First-principles data

r2SCAN+rVV10 with HSE06 band edges run on tetragonal Ag2GaAlTe4 (space group I-4, No. 82), V_{Te} finished: transition level above valence band (+2/0) = 0.29 eV, transition level below conduction band (+2/0) = 1.36 eV, transition level above valence band (0/-1) = 0.56 eV, transition level below conduction band (0/-1) = 1.08 eV, transition level above valence band (-1/-2) = 1.13 eV, transition level below conduction band (-1/-2) = 0.51 eV